{"formula": "Bi2Ti8Sb", "sg": "C2/m, monoclinic", "xc": "DFT-r2SCAN", "net moment per formula unit [μB]": 0.00}
{"formula": "PtGeSe", "sg": "R3", "xc": "r2SCAN+rVV10", "net moment per formula unit [μB]": 0.00}
{"formula": "C10H16CoN2O4S4", "sg": "P21/c, monoclinic", "xc": "r2SCAN+rVV10", "net moment per formula unit [μB]": 3.00}
{"formula": "MgCr2O9P2", "sg": "Pnma, orthorhombic", "xc": "r2SCAN+U", "remark": "the magnetic order is undecided", "net moment per formula unit [μB]": 6.00}
{"formula": "La5Si3", "sg": "I4/mcm, tetragonal", "xc": "LAK", "net moment per formula unit [μB]": 0.90}
{"formula": "UAs2", "sg": "P4/nmm, tetragonal", "xc": "DFT-r2SCAN", "remark": "in its own antiferromagnetic order", "net moment per formula unit [μB]": 0.00}
{"formula": "MoZr2P2", "sg": "P4/mbm, tetragonal", "xc": "DFT-r2SCAN", "net moment per formula unit [μB]": 0.00}
{"formula": "In2GeTe", "sg": "I-42d, tetragonal", "xc": "r2SCANh", "net moment per formula unit [μB]": 0.00}
{"formula": "CaBaO2", "sg": "R-3m, rhombohedral", "xc": "DFT-r2SCAN", "net moment per formula unit [μB]": 0.00}
{"formula": "Lu15BiO16Se8", "sg": "Cm", "xc": "r2SCANh", "net moment per formula unit [μB]": 0.00}
{"formula": "MoCuO3F2", "sg": "P21/m, monoclinic", "xc": "DFT-r2SCAN", "net moment per formula unit [μB]": 0.00}
{"formula": "Sc2SbS", "sg": "R-3m, rhombohedral", "xc": "DFT-PBEsol", "net moment per formula unit [μB]": 0.00}
{"formula": "NdGeF", "sg": "Cmcm", "xc": "DFT-r2SCAN", "remark": "4f moments left out", "net moment per formula unit [μB]": 0.00}
{"formula": "Fe8B2Sb", "sg": "P422, tetragonal", "xc": "DFT-r2SCAN", "net moment per formula unit [μB]": 20.18}
{"formula": "LiSi3P3", "sg": "Pbam, orthorhombic", "xc": "DFT-r2SCAN", "net moment per formula unit [μB]": 0.00}
{"formula": "MnF3", "sg": "Fmmm, orthorhombic", "xc": "r2SCAN+U", "net moment per formula unit [μB]": 0.00}
{"formula": "Ni2BiAgO5", "sg": "Pmc21, orthorhombic", "xc": "DFT-r2SCAN", "net moment per formula unit [μB]": 2.57}
{"formula": "spinel Rh2CuS4", "xc": "B3LYP", "net moment per formula unit [μB]": 0.00}
{"formula": "Ta3AuBi12O28", "sg": "P1, triclinic", "xc": "DFT-HSE06", "net moment per formula unit [μB]": 0.00}
{"formula": "MnCoCaGe2", "sg": "I-4m2, tetragonal", "xc": "DFT (LDA)", "net moment per formula unit [μB]": 2.03}
{"formula": "LaBa3N2Br", "sg": "R3m, rhombohedral", "xc": "r2SCAN+rVV10", "remark": "the magnetic order is undecided", "net moment per formula unit [μB]": 0.38}
{"formula": "AlCd7P16", "sg": "P1, triclinic", "xc": "r2SCANh", "net moment per formula unit [μB]": 0.00}
{"formula": "Ru2Sr3O7", "sg": "Ccce, orthorhombic", "xc": "DFT-r2SCAN", "remark": "the magnetic order is undecided", "net moment per formula unit [μB]": 4.00}
{"formula": "TlAuSb", "sg": "Pna21, orthorhombic", "xc": "DFT-r2SCAN", "net moment per formula unit [μB]": 0.00}
{"formula": "BiAc3S3", "sg": "R3c, rhombohedral", "xc": "r2SCAN+rVV10", "net moment per formula unit [μB]": 0.00}
{"formula": "Fe2V", "sg": "I4/mmm, tetragonal", "xc": "DFT-PBE", "net moment per formula unit [μB]": 3.25}
{"formula": "ZnCr2Ge", "sg": "F-43m, cubic", "xc": "DFT-r2SCAN", "net moment per formula unit [μB]": 0.18}
{"formula": "Ga3Fe3Mn2", "sg": "Pmmm, orthorhombic", "xc": "DFT-r2SCAN", "net moment per formula unit [μB]": 13.51}
{"formula": "AgCo3", "sg": "Imm2, orthorhombic", "xc": "WC", "remark": "another spin order may be lower", "net moment per formula unit [μB]": 4.96}
{"formula": "NbFePb2O6", "sg": "Fm-3m, cubic", "xc": "DFT-HSE06", "remark": "not the ground state; doubtful: two programs disagree under PBEsol", "net moment per formula unit [μB]": 5.0}
{"formula": "TlCo3O4", "sg": "I4/m, tetragonal", "xc": "PBE+U", "net moment per formula unit [μB]": 0.00}
{"formula": "AlTa2Hf4C5", "sg": "P-3m1, trigonal", "xc": "DFT-r2SCAN", "net moment per formula unit [μB]": 0.00}